Simulation summary

Q: What does HISS give for Ba2LuHfHO5 (space group P4/mmm, #123)?
A: The calculated Eg (HISS) is 5.63 eV and the calculated HISS minimum direct gap minus fundamental gap is 0.00 eV.